Simulation summary

Crystal, Symmetry, Case, Method, Remark, Result, experiment
CdAs2, P41212, -, r2SCAN+rVV10, -, √⟨u²⟩ per Cartesian component for Cd at 0 K 0.046 Å; √⟨u²⟩ per Cartesian component for As at 0 K 0.044 Å, -
Al₂Ga₂S₅Se, "C2, No. 5", -, mBEEF, -, orientationally averaged effective hole mass (harmonic average) 0.691 mₑ, -
CuKS₄Y₂, "Cmcm, No. 63", -, r2SCAN, -, conduction-band effective mass 0.68 mₑ, -
Mg₂S₃Zn, "Cc, No. 9", CB electrons, HSE06 + SOC, -, "S (300 K, doping 1e+18 cm⁻³) -316 μV/K; S (300 K, doping 1e+19 cm⁻³) -138 μV/K; S (300 K, doping 1e+20 cm⁻³) -36 μV/K", -
F₂Ga, "C2/c, No. 15", -, r2SCAN, -, shear modulus of elasticity 26.9 GPa; Young's modulus 65.8 GPa; Poisson ratio (ν) 0.22; mass per unit volume 4.47 g/cm^3; bulk modulus −V(∂P/∂V) 39.5 GPa; universal anisotropic index 1.1, -
Al₂MgPd₂, "P4/mbm, No. 127", -, r2SCAN, -, Pd 4d partial density of states at the Fermi level per eV per Pd atom 0.14; Al 3p partial density of states at the Fermi level per eV per Al atom 0.27, -
Ge₃Zr₅, "P6₃/mcm, No. 193", at T = 600 K, r2SCAN, "metallic, and in good metals electrons carry most of the heat; by r2SCAN, their part is 17 W/(m K) at 300 K; the lattice part leaves out scattering by electrons, so may be too high", lattice contribution to the thermal conductivity parallel to a 5.1 W/m·K; lattice contribution to the b-axis thermal conductivity 5.1 W/m·K; lattice thermal conductivity along the c axis 7.8 W/m·K, -
F₁₂Ga₃K₂Mg, "Pn3̄m, No. 224", -, r2SCAN, -, "root mean square Fermi velocity 5.96 10⁵ m/s; plasma energy along the a direction 2.43 eV; ω_p,b 2.43 eV; ħω_p,c 2.43 eV", -
KInSb3P, P21/m, -, "strained cells' levels (r2SCAN, without spin-orbit coupling)", -, deformation potential constant E_1 for electrons 3.7 eV, -
alpha-S₃Tb₂, -, -, r2SCAN, -, vibrational free energy at 50 K 34 meV atom⁻¹; vibrational free energy at 100 K 31 meV atom⁻¹; vibrational free energy at 200 K 14 meV atom⁻¹; vibrational free energy at 298 K -14 meV atom⁻¹; vibrational free energy at 600 K -141 meV atom⁻¹; vibrational free energy at 1000 K -369 meV atom⁻¹, -
ordered Ge₀.₅Si₀.₅S₂, "I4̄, No. 82", -, r2SCAN, -, mass per unit volume 2.71 g/cm^3; formation energy ΔE_cp relative to the most competing phases 8 meV atom⁻¹, -
CuPt₈Y₃, "R3m, No. 160", -, r2SCAN, -, density of states at the Fermi level 0.53 per eV per atom, -
NbPd₄ (100), "I4/m, No. 87", thickness t = 9.4 Å, LDA, -, electronic density of states near the Fermi level (within about 0.2 eV) 0.691 states/eV per atom, -
AlITe₂ (013), "I2₁2₁2₁, No. 24", -, r2SCAN, -, surface energy per unit area 0.10 J/m2, -
Ba₂C₂Os, "Pnnm, No. 58", -, r2SCAN, -, mass per unit volume 6.78 g/cm^3; formation energy ΔE_cp relative to the most competing phases 39 meV atom⁻¹; E_coh 5.54 eV/atom; density of states at the Fermi level 0.10 per eV per atom, -
AsLa₆P₂S₃, "C2/m, No. 12", -, r2SCAN+rVV10, -, optical absorption per unit volume of a small spherical particle in water between 400 and 700 nm 9.0 μm²/μm³; optical absorption per unit volume of a small spherical particle in water between 700 and 1350 nm 25 μm²/μm³, -
MnCo7, Fm-3m, -, SevenNet-l3i5 (machine-learned potential), -, longitudinal wave speed c_L in a polycrystal 5.391 km/s; polycrystalline shear wave velocity 3.088 km/s; Debye temperature derived from elastic moduli 468.2 K, -
Na2BaAu4, I4/mmm, -, r2SCAN, -, formation energy per atom -0.53 eV/atom, -
Au₈Ba₃Ga₃, "C2/m, No. 12", -, r2SCAN, -, Ba 5p electron count per atom (filled states) 6.0; DOS-weighted average of E − E_F over occupied Ba 5p states -13.69 eV; Au 5d electron count per atom (filled states) 9.7; DOS-weighted average of E − E_F over occupied Au 5d states -4.63 eV; Ga 4s electron count per atom (filled states) 1.5; DOS-weighted average of E − E_F over occupied Ga 4s states -6.24 eV, -
CsF₆NiSc, "Imma, No. 74", -, HSE06, -, calculated min. direct gap 6.20 eV, -
BiGeTe₃, "P3̄1m, No. 162", -, r2SCAN+rVV10, -, average volume per atom 34.2 Å3/atom, -
AgGa₂Lu₃, "P4/mmm, No. 123", -, PET-OMat-S (machine-learned potential), doubtful: it relaxed to a cell whose proportions differ from the given one's by over 8%; without LO-TO splitting, highest-frequency Γ mode without LO–TO splitting 152 cm-1, -
C₄H₂₀MnN₄O₁₈V₆ (001), "P1̄, No. 2", "outermost layer O (out of V₂OH), subsurface V, a half-occupied layer of O, O, OH, OH₂, CH, V₂H (out of V₂OH) and CNH, from the bulk band edges", HSE06, -, surface electron affinity (EA) 5.61 eV, -
MoS₆V₂, "C2/m, No. 12", -, r2SCAN+rVV10, -, V 3d partial density of states at the Fermi level per eV per V atom 0.52; Mo 4d partial density of states at the Fermi level per eV per Mo atom 0.53; S 3p partial density of states at the Fermi level per eV per S atom 0.13, -
cubic V₃Sb(100) on cubic TbN(100), -, -, r2SCAN+rVV10, this method failed a lab check: work of separation, work of separation W_sep 2.49 J/m2, -
stillwellite-type BBaO₅P, -, at T = 300 K, r2SCAN, -, lattice thermal conductivity κ_L of an individual 100 nm crystallite along the a axis 1.1 W/m·K; b-axis lattice thermal conductivity of a single 100 nm grain 1.1 W/m·K; lattice thermal conductivity along the c axis within a single 100 nm grain 4.0 W/m·K, -
BiCa₂S, "R3̄m, No. 166", -, r2SCAN+rVV10, -, calculated band gap with SOC 0.00 eV, -
CaAlAsO, P63mc, -, r2SCAN, -, highest longitudinal piezoelectric constant e 0.50 C m⁻²; maximum longitudinal piezoelectric coefficient d_33* 5.2 pC/N; highest piezoelectric d constant for shear deformation 10.8 pC/N; absolute hydrostatic piezoelectric constant d_h 1.9 pC/N; maximum longitudinal piezoelectric voltage coefficient 51.7 mV m/N; highest thickness coupling coefficient k_t² 1.7 %, -
α-O₂Te, -, -, r2SCAN, signs depend on the cell's orientation, d14 9.4 pC/N, "piezoelectric coefficient d14 8.13 pC/N (tetragonal 422, single crystal, 298 K)"
AcNaO₂, "I4₁/amd, No. 141", -, r2SCAN, -, calculated energy band gap 2.71 eV, -
Ag₃La₃Zn, "C2/m, No. 12", -, r2SCAN, -, magnetic moment per atom 0.08 Bohr magnetons per atom, -
I₃O₁₃RbV₂, "Ima2, No. 46", -, r2SCAN, -, calculated energy band gap 1.79 eV, -